First-principles data

Within Boltzmann equation in r²SCAN, Zn$_{4}$B$_{6}$O$_{12}$Se [I$\bar{4}$3m] is found to have a mean relative spectral width of the phonon modes at room temperature from Boltzmann transport theory at the r²SCAN level of 0.91 %.
ordered Sn$_{0.5}$Si$_{0.5}$ [Cm] was studied in HSE06, where its calculated bandgap energy equals 0.90 eV.
Within r2SCAN, Sm$_{2}$ErSi$_{2}$ [P4/mbm] (remark: 4f levels left out) is found to have a calculated bandgap energy of 0.00 eV.
HfZrCdAg [P4mm] was studied in PBEsol, where its formation energy equals -0.13 eV per atom.
Cs2Sb2STe2Se [P1] was studied in AM05, where its formation energy equals -0.68 eV per atom.
Li$_{2}$ZnSnSe$_{2}$Te$_{2}$ [C2] was studied in PBEsol+D3, where its formation energy equals -0.61 eV per atom.
Within r2SCAN, FeGe$_{4}$P$_{4}$ [P1] is found to have a largest longitudinal piezoelectric stress constant of 0.27 C/m², a longitudinal d$_{max}$ of 1.6 pC/N, a highest shear-mode piezoelectric charge coefficient of 2.7 pC/N, an absolute value of the hydrostatic piezoelectric modulus d$_{h}$ of 1.5 pC/N, a longitudinal g$_{max}$ of 8.7 mV m/N and a maximum k_t² of 0.2 %.
Within r2SCAN, Y$_{2}$Cu$_{7}$Zn$_{3}$ [P2/m] is found to have a hyperbolic spectral bandwidth Δ(ħω) of 0.00 eV and an average imaginary part of the interband relative permittivity (800–2500 nm) of 38.
Within r2SCAN, CmTiO$_{3}$Cl [C2/m] is found to have a size of the spin moment μ$_{S}$ per curium atom with spin-orbit interaction included of 6.08 μ_B.
NaAlSe$_{2}$ [C2/c] (under biaxial strain of +0.8% in the (001) plane) was studied in HSE06, where its calculated smallest direct gap equals 3.589 eV.
Within r2SCAN, Mg$_{3}$Ta$_{6}$O$_{11}$ [P$\bar{3}$m1] is found to have a hole eff. mass (ab plane) of 1.8 m_e and a hole effective mass along c of 3.6 m_e.
Au$_{2}$Al$_{2}$Sn [P6$_{3}$/mmc] was studied in r2SCAN, where its incompressibility equals 104 GPa.